Computed values

Task: estimate the r²SCAN+rVV10 result for BaNiPuSe3 (Cmcm).
Answer: theoretical Eg (with SOC) 0.00 eV

Q: What does r²SCAN give for Tb4IrIn (F-43m) (remark: 4f levels left out)?
A: The theoretical Eg (with SOC) is 0.00 eV.

Task: estimate the r²SCAN result for TaMoGaC (P-3m1).
Answer: theoretical Eg (with SOC) 0.00 eV

Task: estimate the HSE06 result for Sr2RuAuN (P4/mmm).
Answer: theoretical Eg (with SOC) 0.00 eV

Q: What does r²SCAN give for La2NiIr4As3 (P-4m2)?
A: The theoretical Eg (with SOC) is 0.00 eV.

Q: What does r²SCAN+rVV10 give for Ta2MoTe6 (Cm)?
A: The theoretical Eg (with SOC) is 0.00 eV.

Task: estimate the HSE06 result for Ca3B2N4 (Pnnm).
Answer: theoretical Eg (with SOC) 3.57 eV

Q: What does r²SCAN give for keithconnite (Pd20Te7)?
A: The theoretical Eg (with SOC) is 0.00 eV.

Task: estimate the r²SCAN result for Pd12Ag3Sb (P4/mmm).
Answer: theoretical Eg (with SOC) 0.00 eV

Q: What does r²SCAN give for CeNp5S6 (C2/m)?
A: The theoretical Eg (with SOC) is 0.00 eV.

Q: What does r²SCAN give for Ca3IrZn (P21/c)?
A: The theoretical Eg (with SOC) is 0.00 eV.

Task: estimate the r²SCAN result for Mg4PdAgAu2 (R-3m).
Answer: theoretical Eg (with SOC) 0.00 eV

Task: estimate the HSE06 result for Li2SrAu2Sb2 (R-3m).
Answer: theoretical Eg (with SOC) 0.00 eV

Q: What does r²SCAN give for TiMoRe (Cmcm)?
A: The theoretical Eg (with SOC) is 0.00 eV.

Measurements on In2Te3 (F-43m) find a band gap of 1.0 eV (298 K).
Task: estimate the HSE06 result for Bi2Te3-type In2Te3.
Answer: theoretical Eg (with SOC) 0.00 eV

Task: estimate the r²SCAN result for Ta3Au4 (I4/mmm).
Answer: theoretical Eg (with SOC) 0.00 eV

Task: estimate the HSE06 result for Sr2Ag2BiAs (P-6m2).
Answer: theoretical Eg (with SOC) 0.00 eV

Task: estimate the r²SCAN result for Sr2Au4GaSn3 (P-4m2).
Answer: theoretical Eg (with SOC) 0.00 eV

Q: What does r²SCAN give for In3Sn3Bi (P-1)?
A: The theoretical Eg (with SOC) is 0.00 eV.

As measured, La3Ir4Sn13 (Pm-3n) has a band gap of 0 eV (Pr3Rh4Sn13 type, cP40, a metal, no gap).
Q: What does r²SCAN give for La3Ir4Sn13 (Pm-3n)?
A: The theoretical Eg (with SOC) is 0.00 eV.

Task: estimate the HSE06 result for HgCdIn6Ge6Sb2O28 (R-3m).
Answer: theoretical Eg (with SOC) 2.22 eV

Task: estimate the HSE06 result for Pb7In16ZrO40 (Fmm2).
Answer: theoretical Eg (with SOC) 1.84 eV

Task: estimate the r²SCAN+rVV10 result for TlCrGeTe3 (P21/m).
Answer: theoretical Eg (with SOC) 0.00 eV

Task: estimate the r²SCAN result for RhIr2Zn8 (Immm).
Answer: theoretical Eg (with SOC) 0.00 eV

Q: What does HSE06 give for a chemically disordered alloy of SnxSi1−xO2 (x = 0.738) (P42/mnm)?
A: The theoretical Eg (with SOC) is 3.19 eV and the theoretical bowing parameter b of the energy gap is 4.71 eV.

Q: What does HSE06 give for InAs3 (R-3m)?
A: The theoretical Eg (with SOC) is 0.00 eV.

Q: What does r²SCAN give for TiTaMo2 (P4/mmm)?
A: The theoretical Eg (with SOC) is 0.00 eV.

Task: estimate the HSE06 result for a chemically disordered alloy of (ScxIn1−x)2Ge2O7 (x = 0.25) (C2/m).
Answer: theoretical Eg (with SOC) 4.28 eV and theoretical bowing parameter b of the energy gap 1.14 eV

Task: estimate the r²SCAN result for Pd5AuH4 (C2/m).
Answer: theoretical Eg (with SOC) 0.00 eV

Q: What does HSE06 give for EuB2S4 (P21/c)?
A: The theoretical Eg (with SOC) is 2.68 eV.

Task: estimate the HSE06 result for La5AsTe5 (C2/m).
Answer: theoretical Eg (with SOC) 0.00 eV

Task: estimate the r²SCAN+U result for Cs2PuV3F12 (C2/m).
Answer: theoretical Eg (with SOC) 0.00 eV